First-principles data

PbHgBr2I2 (C2/m) | vdW-DF3-opt2 | volume of the unit cell 429.3 Å³ | number of formula units Z 2
Sr3Ir2Sn2 (Pbcm) | r2SCAN+rVV10 | volume of the unit cell 743.7 Å³ | number of atoms in the cell 28
V5C4 (I4/m) | r²SCAN | volume of the unit cell (18 atoms) 176.4 Å³ | volume per atom 9.800 Å³
Zr3S (P4_2/n) | r2SCAN+rVV10 | volume of the unit cell 612.2 Å³ | number of atoms in the cell 32 | volume per atom 19.13 Å³
BaMgZn2Al (I4mm) | r²SCAN | volume of the unit cell 246.4 Å³ | number of formula units Z 2
RePtS2Te2 (Imm2) | GGA-PBEsol | volume of the unit cell (24 atoms) 554.0 Å³ | volume per atom 23.08 Å³
4H-GeC (P6_3mc) | r2SCAN+D3(BJ)-ATM | volume of the unit cell (Z = 4) 94.57 Å³
KAgC2 (P4/mmm) | LDA | volume of the unit cell 87.64 Å³ | number of formula units Z 1
C11H14Cl2N2Sn (P-1) | r2SCAN+rVV10 | volume of the unit cell 650.4 Å³ | number of formula units Z 2
Pb6HgSe7 (I4/mmm) | r²SCAN | volume of the unit cell 806.9 Å³ | number of formula units Z 2
Mo5Ge3 (P63/mcm) | PET-OMat (a learned potential that was trained on PBE), at its own relaxed structure and not DFT's | volume of the unit cell (Z = 2) 247.2 Å³
Sr3HfO5 (P4/mmm) | r²SCAN | volume of the unit cell (Z = 1) 145.4 Å³
ZnIn2Se4 (P3m1) | PET-OMat-S+D3(BJ) (machine-learned potential) | volume of the unit cell (Z = 1) 183.4 Å³ | volume per atom 26.20 Å³
Cu6PtO8 (Pmmm) | r²SCAN | volume of the unit cell 171.4 Å³ | number of atoms in the cell 15
TaMoN (P3m1) | GGA-PBEsol | volume of the unit cell 38.02 Å³ | number of atoms in the cell 3 | volume per atom 12.67 Å³
Ag2Sn (I4/mmm) | PET-OMat-S (machine-learned potential) | volume of the unit cell (Z = 2) 122.7 Å³
RbSrBiO3 (P6_3) | r²SCAN | volume of the unit cell 243.2 Å³ | number of formula units Z 2
NbZrTi2N4 (P4/mmm) | GGA-PBEsol | volume of the unit cell (Z = 1) 82.64 Å³
GdScO3 (Pnma) | r²SCAN | volume of the unit cell (20 atoms) 250.2 Å³ | volume per atom 12.51 Å³
Ta4Ge3Sn (Pm) | optB88-vdW | volume of the unit cell (8 atoms) 155.6 Å³
MnFe2SiGe (Pmm2) | r²SCAN | volume of the unit cell 266.4 Å³ | number of atoms in the cell 20
FeF2 (C2/m) | r2SCAN+U | volume of the unit cell (Z = 6) 229.0 Å³
VP4O12 (C2/c) | r2SCAN+U | volume of the unit cell (68 atoms) 831.0 Å³
ScTiSi (P4/nmm) | r2SCAN+SOC | volume of the unit cell 108.7 Å³ | number of atoms in the cell 6